SnBaS<sub>2</sub> [Pmc2<sub>1</sub>, No. 26], 119Sn Mössbauer spectrum by r2SCAN+rVV10 -> Sn Mössbauer isomer shift with respect to CaSnO<sub>3</sub> or SnO<sub>2</sub> 2.94 mm/s, Mössbauer quadrupole splitting of tin 1.87 mm/s, zz component of the Sn electric-field-gradient tensor in its principal axis system -22.5 ×10²¹ V/m², η<sub>Q</sub>(Sn) 0.16
Co3Ni3GeSi5 [Pmm2], -1.5% biaxial strain in the (001) plane, other dimensions held by PBEsol -> mean nearest-neighbor separation 2.321 Å, minimum first-shell coordination distance d<sub>min</sub> of Ge 2.326 Å, longest center-to-vertex distance in the Ge coordination polyhedron 2.821 Å
ZrS2, sheet by LDA -> valence band maximum below the vacuum level 6.72 eV
SnPd<sub>2</sub>SrSi [P4/nmm, No. 129] by r2SCAN -> partial DOS of Sr 4d states at E<sub>F</sub> per eV and Sr atom 0.46, partial DOS of Pd 4d states at E<sub>F</sub> per eV and Pd atom 0.27, partial DOS of Sn 5s states at E<sub>F</sub> per eV and Sn atom 0.059, partial DOS of Sn 5p states at E<sub>F</sub> per eV and Sn atom 0.42, partial DOS of Si 3p states at E<sub>F</sub> per eV and Si atom 0.65
Ho<sub>2</sub>Si<sub>4</sub>CN<sub>6</sub> [P2<sub>1</sub>/c, No. 14], vanadium atom occupying a Ho lattice site, 4e site at (0.16, 0.09, 0.42), most favorable growth conditions for the defect by r2SCAN with HSE06 band edges -> formation energy E<sub>f</sub> of the defect with charge +1 for a Fermi level at the top of the valence band 0.84 eV, formation energy E<sub>f</sub> of the defect with charge 0 for a Fermi level at the top of the valence band 2.10 eV, formation energy E<sub>f</sub> of the defect with charge -1 for a Fermi level at the top of the valence band 4.47 eV
AmBiSr<sub>2</sub>O<sub>6</sub> [P2<sub>1</sub>/c, No. 14] by r2SCAN -> shortest Am–O distance 2.14 Å, shortest Bi–O distance 2.31 Å, shortest Sr–O distance 2.50 Å
PtBa<sub>4</sub>SBr<sub>2</sub> [P2/m, No. 10] by HSE06 -> maximum magnitude of the atomic-sphere moment μ(Ba) 0.10 μ_B
BiTaF8 [P21/m] by HSE06 -> electronic part of the relative permittivity (ε<sub>el</sub>) 2.47, n 1.57, double refraction 0.072, reflectance in the transparent region below the gap 0.050, electronic polarizability 11.5 Å³ per formula unit